Simulation summary

* orthorhombic Nb4Au [Fmmm]: r2SCAN DOS(E_F) 0.89 per eV per atom
* USn [Pm-3m]: HSE06 total magnetic moment per atom 1.8 μB/atom
* monoclinic AlSnBrCl4 [C2/m]: r2SCAN+rVV10 EFG tensor eigenvalue V_zz for Br -21.6 ×10²¹ V/m², η_Q(Br) 0.53, magnitude of the Br quadrupole coupling constant 161 MHz, Br NQR frequency ν_NQR (highest line) 84.4 MHz
* orthorhombic Au3NbTe2Se2 [Cmm2]: HSE06+SOC Seebeck coefficient S of the undoped material at 900 K 600 μV K⁻¹
* tetragonal LaYSc2Zn2In2 [P-4m2]: PBEsol+SOC (remark: doubtful: it includes the strain energy of another functional's geometry) mixing energy relative to YScZnIn and LaScZnIn in the P42/mmc structure -2.977 meV/atom
* BaHf0.5Ti0.5O3/BaSnO3 on BaSnO3(001): a dielectric-dependent hybrid+SOC VBM of BaHf0.5Ti0.5O3 relative to BaSnO3 0.449 eV, theoretical energy gap of BaHf0.5Ti0.5O3 4.13 eV, theoretical energy gap of BaSnO3 3.03 eV
* monoclinic CrP3O9 [Cc]: r2SCAN+U, with HSE06's ε∞ static dielectric constant κ 6
* orthorhombic Ba2InSbSe5(010) surface [Cmc21], Se-terminated, with Se beneath, from the bulk band edges: HSE06 E_vac − E_CBM 4.3 eV
* monoclinic SrLa4Te5 [C2/m]: r2SCAN+rVV10 ⟨V_Bader⟩(Sr) 19.9 Å^3, ⟨V_Bader⟩(La) 25.0 Å^3, ⟨V_Bader⟩(Te) 44.5 Å^3
* TlPd5As [P4/mmm], on the lattice of CdPd5As: r2SCAN N(E) within ~0.2 eV of E_F 0.152 states/eV per atom
* monoclinic FeIn4SbO10 [Pm]: r2SCAN+U site magnetic moment (max.) 3.91 μ_B, saturation magnetisation μ_0M_s 0.00 T, energetic preference for ferromagnetism over the lowest-lying alternative ordering -136 meV per magnetic atom
* orthorhombic Hf5Al [Cmmm]: HISS lowest zone-center optical phonon frequency (negative if imaginary) 102.3 1/cm
* Cs2CuCdBr5 [Cmc21]: r2SCAN+rVV10 EFG tensor eigenvalue V_zz for Cu 3.48 ×10²¹ V/m², η_Q(Cu) 0.56, magnitude of the Cu quadrupole coupling constant 18.5 MHz, Cu NQR frequency ν_NQR (highest line) 9.72 MHz, EFG tensor eigenvalue V_zz for Cd -6.48 ×10²¹ V/m², η_Q(Cd) 0.57
* tetragonal FeRh8 [I4/mmm]: r2SCAN elastic modulus c11 474 GPa, elastic modulus c12 120 GPa, elastic modulus c13 195 GPa, elastic modulus c33 396 GPa, elastic modulus c44 177 GPa, elastic modulus c66 99.3 GPa
* tetragonal Li2SnSiS4 [I-42m]: HSE06 theoretical smallest direct gap 2.56 eV, theoretical band gap including spin-orbit coupling 2.32 eV
* rhombohedral InAlSbAs [R3m]: r2SCAN+rVV10 shear elastic modulus 30 GPa, Young modulus 77 GPa